Calculated properties

[ensemble Monte Carlo (on r²SCAN's valleys corrected by HSE06)] InAlP2 [Pmn21], bands: hse06, direction: fastest, kelvin: 300, field: 100, length: 50: electron mobility parallel to the electric field (Monte Carlo) = 620 cm²/(V s)